Calculated properties

Ca-Y-Ag compound CaYAg$_{2}$ [P4/mmm, #123] / r2SCAN / plasma frequency ω$_{p}$: 5.00 eV / rms Fermi velocity ⟨v_F²⟩^(1/2): 5.82 ×10⁵ m/s / bulk resistivity × electron mean free path: 12.4 ×10⁻¹⁶ Ω m² / smallest principal plasma frequency: 4.64 eV / largest intraband plasma frequency: 5.16 eV / ρ × λ (best axis): 11.9 ×10⁻¹⁶ Ω m²
magnesium zinc hafnium oxide Mg$_{3}$Zn$_{3}$HfO$_{8}$ [C2/m, #12] / SevenNet-l3i5 (machine-learned potential) / minimum optical phonon frequency ω$_{min}$ at the Γ point (imaginary modes negative): 23.65 cm-1
BaHfS3 [Pm-3m] / r2SCAN+rVV10 / B/G ratio: 1.73 / longitudinal sound velocity v$_{L}$: 5.17 km/s / transverse sound velocity: 2.95 km/s / mean sound velocity v$_{m}$: 3.28 km/s / Debye temperature T$_{D}$: 336 K / κ$_{min}$: 0.73 W/m-K
ThSr2H8 [Immm] / r2SCAN / formation energy per atom: -0.63 eV per atom